At the r²SCAN level, CdCuGeSiO6 (R3) shows a unit cell volume (hexagonal axes, 30 atoms) of 304.0 Å³.